Computed values

Lu$_{1.792}$In$_{0.208}$O$_3$ in #206, random alloy by hybrid DFT (HSE06) -> computed gap bowing 2.73 eV